Calculated properties

1. Sc3NiAl5 (space group No. 189): DFT (r2SCAN) average net Bader charge per Sc atom 1.45 e, average net Bader charge per Ni atom -2.79 e, average net Bader charge per Al atom -0.31 e